Simulation summary

LaGdOs2P2O2 (P4mm) / r2SCAN / N(E_F) with SOC 0.19 per eV per atom
Cu₃BaO₄ (Cmmm, orthorhombic), +1% biaxial strain in the (010) plane / PBEsol / DOS near E_F (about ±0.2 eV) 0.332 states/eV per atom / near-E_F spin polarization 1.11 % / largest local spin magnetic moment μ_spin 0.205 μB / E(ε) − E(0) 1.371 meV/atom / mean biaxial stress (tension positive) 1.458 GPa